According to rMS-RPBEl, Ca3Ag2Ge (P4/mmm) has a volume of the unit cell (6 atoms) of 153.7 Å³. At the PET-OMat-S (machine-learned potential) level, ZrTiCo2Ni12 (I4/mmm, no. 139) shows a unit cell volume (32 atoms) of 372.3 Å³. According to BEEF-vdW, Ca2O2BrCl (C2/m, no. 12) has a unit cell volume (24 atoms) of 536.7 Å³ and a volume per atom of 22.36 Å³. According to r2SCAN+rVV10, Be3SiPS2Cl3 (Fmm2, no. 42) has a volume of the conventional unit cell of 2914 Å³ and a number of atoms in the cell of 160. According to PET-MAD-S 1.6 (machine-learned potential), Sc3RuGa2Al2Zn (Amm2, no. 38) has a volume of the unit cell (18 atoms) of 312.0 Å³. According to GFN1-xTB (tight binding), Al4P3As (I212121) has a volume of the conventional unit cell of 686.1 Å³ and a number of atoms in the cell of 32. At the PET-MAD-S 1.6 (machine-learned potential) level, Cd3Zn2Se4Te (Cm, no. 8) shows a conventional cell volume of 548.0 Å³ and a number of formula units Z of 2. According to r2SCAN+rVV10, Mg4MnO4N (I4/mmm, no. 139) has a unit cell volume of 184.8 Å³ and a number of atoms in the cell of 20. At the PET-OMAD-S (machine-learned potential) level, AlB3N4 (P-43m, no. 215) shows a conventional cell volume (8 atoms) of 55.73 Å³. At the MACE-MPA-0 (machine-learned potential) level, HfFeRhIn (P42/mmc, no. 131) shows a cell volume V of 130.2 Å³, a number of atoms in the cell of 8 and a volume per atom of 16.28 Å³. According to LDA, ZrGe2O6 (P-31m) has a unit-cell volume (Z = 1) of 91.94 Å³. According to GGA-PBEsol, ZrWIr6 (P-6m2, no. 187) has a cell volume (Z = 1) of 117.9 Å³. At the SevenNet-l3i5 (machine-learned potential) level, Rb2AuF (R-3m, no. 166) shows a volume of the unit cell (hexagonal axes) of 406.0 Å³ and a number of formula units Z of 3. At the HSE level, Pd2CuGa (P4/mmm, no. 123) shows a unit cell volume of 55.60 Å³, a number of atoms in the cell of 4 and a volume per atom of 13.90 Å³. According to r2SCAN+U, Mn3Fe2O8 (C2/m, no. 12) has a volume of the conventional unit cell of 271.2 Å³, a number of formula units Z of 2 and a volume per atom of 10.43 Å³. According to MACE-MPA-0 (machine-learned potential), GdPtAl4Ge2 (C2/m, no. 12) has a conventional cell volume of 316.7 Å³ and a number of atoms in the cell of 16.